First-principles data

With r²SCAN+U, we obtain for BaSnVF6 (space group P1) an electron mass (at 8° from b) of 0.76 m_e, an electron mass (at 11° from the normal to the ab plane) of 1.3 m_e and an electron mass (at 10° from a) of 4.6 m_e.